ZnMnF4 (I41md) | r²SCAN | volume of the unit cell 294.5 Å³ | number of atoms in the cell 24